At the MACE-MPA-0 (machine-learned potential) level, Ga₂O₃ (gallium oxide) (R3m, rhombohedral) (-0.5% (0001) biaxial strain) shows an energy relative to the unstrained cell of 0.723 meV/atom and a mean in-plane stress, positive in tension of -2.215 GPa.
At the r²SCAN level, scheelite scandium vanadate (+0.75% (001) biaxial strain) shows an energy relative to the unstrained cell of 1.258 meV/atom and a mean in-plane stress, positive in tension of 2.550 GPa.
According to r²SCAN, In₃Al₃NP₅ (P3m1, trigonal) (uniaxially strained by +1% along [11̄00]) has an energy relative to the unstrained cell of 0.712 meV/atom and a uniaxial stress, positive in tension of 1.115 GPa.
At the r²SCAN level, Ga₅Al₂P₃Sb₄ (R3m, rhombohedral) (+1% (0001) biaxial strain) shows an energy relative to the unstrained cell of 2.082 meV/atom and a mean in-plane stress, positive in tension of 1.391 GPa.
According to MACE-MPA-0+D3(BJ) (machine-learned potential), Ca2AgO6I (R3) (+3% uniaxial strain along [1-100]) has an energy relative to the unstrained cell of 3.267 meV/atom and a uniaxial stress, positive in tension of 2.490 GPa.
At the LDA level, CsHF (C2/m, monoclinic) (uniaxially strained by -1.5% along [100]) (remark: doubtful: it relaxed to a cell whose proportions differ from the given one's by over 8%) shows an energy relative to the unstrained cell of 0.868 meV/atom and a uniaxial stress, positive in tension of -0.951 GPa.
At the rev-vdW-DF2 level, 1T-platinum disulfide (P3̄m1, trigonal) (shear strain of +1.5% between the [11̄00] and [0001] directions) shows an energy relative to the unstrained cell of 0.453 meV/atom and a shear stress of 0.527 GPa.
At the GGA-PBEsol level, Cs2Sr2PBi (P4mm) (+3% biaxial strain in the (100) plane) shows an energy relative to the unstrained cell of 8.438 meV/atom and a mean in-plane stress, positive in tension of 1.004 GPa.
According to EAM (force field), Ti₄CoCu (P4/mmm, tetragonal) (-0.5% (110) biaxial strain) (remark: doubtful: it relaxed to a cell whose proportions differ from the given one's by over 8%) has an energy relative to the unstrained cell of 0.526 meV/atom and a mean in-plane stress, positive in tension of -1.095 GPa.
At the r²SCAN level, cubic magnesium peroxide (uniaxially strained by -3% along [001]) shows an energy relative to the unstrained cell of 6.531 meV/atom and a uniaxial stress, positive in tension of -7.512 GPa.
According to CHGNet 0.3.0 (machine-learned potential), A15 V3Sn (Pm-3n) (-1.5% biaxial strain in the (111) plane, other dimensions held) has an energy relative to the unstrained cell of 5.995 meV/atom and a mean in-plane stress, positive in tension of -4.825 GPa.
According to PET-OMAD-S (machine-learned potential), ordered ZnSe₀.₁₂₅Te₀.₈₇₅ (P3m1, trigonal) (-3% (101̄0) biaxial strain) has an energy relative to the unstrained cell of 14.38 meV/atom and a mean in-plane stress, positive in tension of -2.870 GPa.